- cochromite (cobalt chromite): PBE+D3 (remark: D3 may have made this false; of the electrons alone, at long wavelengths) index of refraction 3.36, n<sub>max</sub> − n<sub>min</sub> 0.000